Calculated properties

[PET-MAD-S 1.6 (machine-learned potential)] BeAg2TiTe4 (#40): bulk modulus K = 47 GPa
[r²SCAN+rVV10] Sn3SbTe4 (#139): spectral reflectance R(λ) at 450 nm = 75 %, spectral reflectance R(λ) at 550 nm = 73 %, spectral reflectance R(λ) at 633 nm = 78 %, spectral reflectance R(λ) at 650 nm = 77 %
[r²SCAN+rVV10] ZnIn2TeS3 (P1): elastic modulus c24 = -6.1 GPa, elastic modulus c25 = 1.4 GPa, elastic modulus c26 = 5.3 GPa, elastic modulus c34 = -6.6 GPa, elastic modulus c35 = -6.3 GPa, elastic modulus c36 = 1.1 GPa
[r2SCAN meta-GGA] LaY2Mg (#166), spin-orbit: if heavy: logarithmic average phonon frequency ω_log in r2SCAN, including any spin-orbit correction = 7.7 meV, clean-limit λ_L (r2SCAN, SOC-corrected where applicable) = 88 nm, ξ_clean (r²SCAN, incl. spin-orbit coupling correction, if any) = 117 nm, superconducting gap variation across the Fermi surface (r2SCAN, SOC-corrected where applicable) = 72 %, λ_ep⟨(ħω)²⟩ in r²SCAN, including any correction for spin–orbit coupling = 73 meV²
[r2SCAN meta-GGA] Rb2NaCmF6 (#87): energy above the ground-state hull = 40 meV atom⁻¹, E_coh = 4.61 eV per atom, mass density = 5.09 g cm⁻³, M_tot = 7 μB per formula unit, formation energy E_f calculated with spin–orbit coupling (SOC) = -3.433 eV per atom
[DD-RSH-CAM] B3 CaSe: computed VBM–CBM gap = 4.96 eV; vs measured: CaSe (NaCl structure, Fm-3m): band gap 3.85 eV (2 K, indirect, X-Gamma)
[r²SCAN+rVV10] Te (#148), (11-20) face, outermost layer Te, subsurface Te and Te: computed E_g(surface) = 0.37 eV
[HSE06 hybrid DFT] monoclinic ZrO2 (#14), V_Zr–Ge_Zr complex (remark: Ge_Zr–v_Zr(-6) may not be converged): metastable charge-state transition level (5-/6-) referenced to the VBM = 4.36 eV, metastable charge-state transition level (5-/6-) under the CBM = 0.85 eV
[HSE06+BSE] BeSe (#129): refractive index n at 589 nm with electron-hole interaction = 2.531
[r²SCAN + SOC] Ag4CdGe2S7 (#9), electrons in the conduction band: thermopower S with 1e+18 carriers/cm³ at 600 K = -368 μV/K, thermopower S with 1e+19 carriers/cm³ at 600 K = -183 μV/K, thermopower S with 1e+20 carriers/cm³ at 600 K = -59 μV/K
[r²SCAN+rVV10] Y3InSe2 (#71): bulk modulus K = 71 GPa
[vdW-DF-C09] anticotunnite Mg2Si, -1.6% uniaxial strain along [001]: density of states N(E) averaged over approximately E_F ± 0.4 eV = 0.205 states/eV per atom